When the La-Rh-Cu-Al compound La₂Rh₃CuAl₄ in P4̄m2 is calculated with DFT-r2SCAN, the DOS at EF is 0.68 per eV per atom.